orthorhombic LaOS(110)/rhombohedral Sb$_{2}$TeSe$_{2}$(0001) by r2SCAN+rVV10 => work per unit area to separate the interface into two free surfaces 0.37 J/m^2, minimum interfacial distance 3.17 angstrom
hexagonal Ta$_{3}$AlC$_{2}$(0001)/tetragonal Sn(110), coincidence cell 2 by r2SCAN+rVV10 => work per unit area to separate the interface into two free surfaces 3.07 J/m^2, minimum interfacial distance 2.85 angstrom, work function difference (Ta$_{3}$AlC$_{2}$ minus Sn) 0.500 eV
Rh(001) bonded to MoN(10$\bar{1}$0) (δ-MoN structure) by r2SCAN+rVV10 => reversible work per unit area to separate the interface into two free surfaces 3.86 J/m^2, work of adhesion (capped at twice the metal surface energy) 3.86 J/m^2, Young's contact angle 75.2 deg, vertical distance across the interface 1.63 angstrom
cubic TiN(100)/tetragonal FeGa$_{3}$(101), coincidence cell 2 by r2SCAN+rVV10 (remark: this method failed a lab check: work of separation) => work per unit area to separate the interface into two free surfaces 1.74 J/m^2
orthorhombic Sb$_{2}$S$_{3}$(100)/tetragonal InGaAs$_{2}$(001) [zincblende (100)] by r2SCAN+rVV10 => work per unit area to separate the interface into two free surfaces 0.33 J/m^2, minimum interfacial distance 2.67 angstrom, interface dipole -0.31 eV
fcc Pt(111)/trigonal SrGeTeO$_{6}$(0001) by r2SCAN+rVV10 (remark: this method failed a lab check: work of separation) => work per unit area to separate the interface into two free surfaces 0.48 J/m^2
TaN(10$\bar{1}$1) (P$\bar{6}$2m)/tetragonal BaSe$_{3}$(001) by r2SCAN+rVV10 (remark: this method failed a lab check: work of separation) => work per unit area to separate the interface into two free surfaces 2.48 J/m^2
tetragonal AlInP$_{2}$(100) [zincblende (110)]/rhombohedral RbTmS$_{2}$(0001), coincidence cell 3 by r2SCAN+rVV10 => work per unit area to separate the interface into two free surfaces 0.246 J/m^2, minimum interfacial distance 3.39 angstrom, interface dipole 2.66 eV
Rh(001) bonded to LaAlO$_{3}$(11$\bar{2}$0) (rhombohedral perovskite structure) by r2SCAN+rVV10 (remark: this method failed a lab check: a work of adhesion's change between two substrates) => reversible work per unit area to separate the interface into two free surfaces 1.72 J/m^2, work of adhesion (capped at twice the metal surface energy) 1.72 J/m^2, Young's contact angle 116 deg
cubic TaN(100)/chalcopyrite AgInTe$_{2}$(110), coincidence cell 2 by r2SCAN+rVV10 (remark: this method failed a lab check: work of separation) => work per unit area to separate the interface into two free surfaces 1.11 J/m^2
Im-3m Ta(100) on Fm-3m TbN(100) by r2SCAN+rVV10 (remark: this method failed a lab check: work of separation) => work per unit area to separate the interface into two free surfaces 2.09 J/m^2
Ir(111) bonded to BaO-terminated BaZrO$_{3}$(001) (cubic perovskite structure) by r2SCAN+rVV10 (remark: this method failed a lab check: a work of adhesion's change between two substrates) => reversible work per unit area to separate the interface into two free surfaces 0.860 J/m^2, work of adhesion (capped at twice the metal surface energy) 0.861 J/m^2, Young's contact angle 135 deg
hexagonal Y$_{5}$Ge$_{3}$(10$\bar{1}$0)/orthorhombic IrSi(101) by r2SCAN+rVV10 => work per unit area to separate the interface into two free surfaces 3.53 J/m^2, minimum interfacial distance 2.83 angstrom, work function difference (Y$_{5}$Ge$_{3}$ minus IrSi) -2.16 eV
cubic GeTe(100)/cubic PbS(100) by r2SCAN+rVV10 => work per unit area to separate the interface into two free surfaces 0.586 J/m^2, minimum interfacial distance 2.71 angstrom
hexagonal Pd$_{2}$Si(10$\bar{1}$0)/rhombohedral CaCN$_{2}$(11$\bar{2}$0) by r2SCAN+rVV10 (remark: this method failed a lab check: work of separation) => work per unit area to separate the interface into two free surfaces 0.94 J/m^2
P-3m1 Ge2Sb2Te5(0001) on Pna21 ZnSiN2(010) by r2SCAN+rVV10 => work per unit area to separate the interface into two free surfaces 0.45 J/m^2, minimum interfacial distance 2.80 angstrom, interface dipole -0.79 eV
Pbca HfO2(010) on 4H SiC(11-20) by r2SCAN+rVV10 => work per unit area to separate the interface into two free surfaces 4.31 J/m^2, minimum interfacial distance 1.66 angstrom, interface dipole -0.274 eV
R-3m SrCN2(01-12) on Fd-3m Si(110) by r2SCAN+rVV10 => work per unit area to separate the interface into two free surfaces 1.23 J/m^2, minimum interfacial distance 1.96 angstrom, interface dipole -3.48 eV
WC-type MoP(10$\bar{1}$0)/tetragonal Pd$_{4}$Se(001) by r2SCAN+rVV10 => work per unit area to separate the interface into two free surfaces 3.78 J/m^2, minimum interfacial distance 2.26 angstrom, work function difference (MoP minus Pd$_{4}$Se) 0.66 eV
hexagonal K$_{3}$P(10$\bar{1}$0)/tetragonal AlGaAs$_{2}$(100) [zincblende (110)] by r2SCAN+rVV10 => work per unit area to separate the interface into two free surfaces 0.67 J/m^2, minimum interfacial distance 2.31 angstrom, interface dipole -2.52 eV
bilayer of NbO$_{2}$I by r2SCAN+rVV10 => energy per unit area required to separate the layers 0.272 J/m^2, interlayer sliding stiffness 15.9 GPa/nm, interlayer distance between facing atomic planes 3.15 angstrom
Cu(001) bonded to TaN-terminated TaN(0001) (ε-TaN structure) by r2SCAN+rVV10 => reversible work per unit area to separate the interface into two free surfaces 2.30 J/m^2, work of adhesion (capped at twice the metal surface energy) 2.30 J/m^2, Young's contact angle 82.1 deg, vertical distance across the interface 1.99 angstrom
hexagonal AuSn(10$\bar{1}$0)/monoclinic As$_{2}$S$_{3}$(010) by r2SCAN+rVV10 (remark: this method failed a lab check: work of separation) => work per unit area to separate the interface into two free surfaces 0.45 J/m^2
B$_{27}$-TiB(001)/monoclinic ZrO$_{2}$(11$\bar{1}$) by r2SCAN+rVV10 (remark: this method failed a lab check: work of separation) => work per unit area to separate the interface into two free surfaces 2.24 J/m^2